DFT results

formula; symmetry; functional; result
Ca3LaPd2Zn4; C2; PBEsol; "unit cell volume (20 atoms) 428.4 Å³; volume per atom 21.42 Å³"
rock-salt LuS; Fm3̄m; optB88-vdW; "conventional cell volume 155.5 Å³; number of formula units Z 4"
LuMg2La; Fm-3m; PET-OMat-S (machine-learned potential); "unit cell volume 455.5 Å³; number of formula units Z 4"
Hg₂P₂Se₆; R3̄; r2SCAN+rVV10; "unit cell volume (hexagonal axes) 763.8 Å³; number of atoms in the cell 30"
BaAgO₂; P4/mmm; LDA; "volume of the unit cell 62.90 Å³; number of atoms in the cell 4"
Hf₂PSe₂; R3̄m; r2SCAN+D3(BJ)-ATM; unit-cell volume (hexagonal axes, 15 atoms) 330.4 Å³
Rb₃NbSe₄; P4̄2₁c; PBE; "conventional cell volume 608.6 Å³; number of atoms in the cell 16"
Fe₆CoGe; R3̄m; r²SCAN; cell volume (hexagonal axes, 24 atoms) 283.7 Å³
Zn₂GeTe₄; I4̄2m; PBEsol; cell volume (14 atoms) 416.1 Å³
LaCoOs3B4; P2; r²SCAN; "unit cell volume (18 atoms) 222.8 Å³; volume per atom 12.38 Å³"
V₃Fe₈CdO₁₆; Pmm2; PBE+U; cell volume (Z = 1) 326.8 Å³
In₂NAs; P4̄m2; PBE; volume of the unit cell (4 atoms) 88.40 Å³